Simulation summary

Ag$_{2}$ZnSiSSe$_{3}$ in Cm, biaxially strained by -1.2% in the (001) plane by r²SCAN => longest Se bond length in the first coordination shell 3.136 Å, ε$_{zz}$ (z normal to the (001) plane) 1.724 %
Cs2KRbAu4Se4 in Imm2, -1% uniaxial strain along [100] by r²SCAN => longest Se bond length in the first coordination shell 2.443 Å, mean transverse strain ε$_{trans}$ 0.040 %
ordered Sn0.5Ge0.5Se0.25S0.25Te0.5 in Pm, P = 3 GPa by HSE06 => longest Se bond length in the first coordination shell 2.937 Å, dilatation ΔV/V -6.979 %